Task: estimate the r2SCAN meta-GGA result for Hf7ZrO16 (P-1) (at 300 K).
Answer: frequency ω at which the normalized cumulative κL reaches 50% 65 1/cm and frequency ω at which the normalized cumulative κL reaches 90% 194 1/cm

Task: estimate the r2SCAN meta-GGA result for zirconium fluoride (ZrF4) (P2_1/c, No. 14) (evaluated at temperature T = 300 K).
Answer: frequency ω at which the normalized cumulative κL reaches 50% 67 1/cm and frequency ω at which the normalized cumulative κL reaches 90% 189 1/cm